First-principles data

* Fe₂VO₅ (C2/c, No. 15): r2SCAN+U largest altermagnetic band splitting 0.45 eV, mean altermagnetic spin-splitting energy ⟨ΔE⟩ 0.163 eV, altermagnetic (AM) stabilisation energy ΔE = min(E_non-AM) − min(EAM) 19.5 meV per magnetic atom